[r2SCAN+U+rVV10] perovskite ScCrO3: net magnetic moment = 0.00 μB per formula unit